{"formula": "tetragonal CoPt3V4", "sg": "#123", "xc": "GGA-PBEsol", "volume of the unit cell (8 atoms) [Å³]": 108.1}